DFT results

Formula, Space group, Functional, Result
Cu2Sb, P4/nmm, PET-MAD-S 1.6 (machine-learned potential), unit cell volume (Z = 2) 96.81 Å³
WVGe₂Si₂, "Amm2, orthorhombic", r²SCAN, unit cell volume 166.8 Å³; number of atoms in the cell 12; volume per atom 13.90 Å³
Hf2ZrSnO8, Pmm2, GGA-PBE, unit cell volume (Z = 1) 138.3 Å³; volume per atom 11.52 Å³
Eu3S4, I-43d, r²SCAN, unit cell volume 630.8 Å³; number of formula units Z 4; volume per atom 22.53 Å³
PtAu, P-6m2, LDA, unit cell volume 31.33 Å³; number of formula units Z 1; volume per atom 15.66 Å³
TiSiO₄, "Cmmm, orthorhombic", PET-MAD-S 1.6+D3(BJ) (machine-learned potential), unit cell volume 108.0 Å³; number of atoms in the cell 12
Ti₂Mo₂CN₃, "Imm2, orthorhombic", GGA-PBEsol, unit cell volume (Z = 2) 157.0 Å³
monoclinic LaBiOS₂, -, r2SCAN+rVV10, unit cell volume 228.7 Å³; number of atoms in the cell 10
RbAu₃S₂, "P3̄m1, trigonal", MS1, unit cell volume (6 atoms) 176.8 Å³
Cs₂KCr₂Br₇, "I4/mmm, tetragonal", r2SCAN+U+rVV10, unit cell volume 772.1 Å³; number of atoms in the cell 24; volume per atom 32.17 Å³
ThMo₂O₈, "I4/m, tetragonal", r²SCAN, unit cell volume (Z = 6) 1219 Å³
Al₂WMo, "Fm3̄m, cubic", r²SCAN, unit cell volume 240.7 Å³; number of formula units Z 4
CsZn₄As₃, "P4/mmm, tetragonal", r2SCAN+rVV10, unit cell volume 181.8 Å³; number of formula units Z 1
W₅MnB₁₈, "P3m1, trigonal", LDA, unit cell volume 209.0 Å³; number of formula units Z 1
K₂HfO₃, "P6₃/mcm, hexagonal", r²SCAN, unit cell volume (Z = 4) 362.9 Å³; volume per atom 15.12 Å³
marcasite-type CrSb₂, -, GGA-PBEsol, unit cell volume 131.3 Å³; number of formula units Z 2